DFT results

r2SCAN gives Ge3N4 (space group No. 159) a unit cell volume of 347.2 Å³ and a number of atoms in the cell of 28. HISS predicts that RhMoW6 (space group No. 65) has a unit-cell volume (16 atoms) of 246.7 Å³ and a volume per atom of 15.42 Å³. PBE gives MoPt2-type Pt2V a cell volume of 88.50 Å³ and a number of atoms in the cell of 6. r2SCAN+D3(BJ) predicts that C24H12Br6 (space group No. 2) (remark: doubtful: the cell isn't fully relaxed) has a unit cell volume (Z = 2) of 1158 Å³. LDA predicts that chalcopyrite InCuS2 has a unit cell volume (Z = 4) of 321.0 Å³. r2SCAN gives BiLa2Sb (space group No. 123) a volume of the conventional unit cell of 144.6 Å³ and a number of atoms in the cell of 4. HSE06 predicts that InPdZr (space group No. 194) has a cell volume V of 113.4 Å³ and a number of formula units Z of 2. r2SCAN+rVV10 predicts that Nb3CoS6 (space group No. 182) has a unit cell volume (Z = 2) of 343.6 Å³. r2SCAN+U gives HgV2O6 (space group I4/mmm) a cell volume (Z = 4) of 1137 Å³ and a volume per atom of 31.59 Å³. HSE03 predicts that VWC2 (space group No. 174) has a volume of the unit cell (12 atoms) of 125.1 Å³ and a volume per atom of 10.43 Å³. PBE predicts that TlTaF6 (space group R-3m) has a cell volume (hexagonal axes) of 454.3 Å³ and a number of formula units Z of 3. PET-MAD-S 1.6 (machine-learned potential) gives ZrSi2O6 (space group No. 21) a unit cell volume (18 atoms) of 306.2 Å³ and a volume per atom of 17.01 Å³.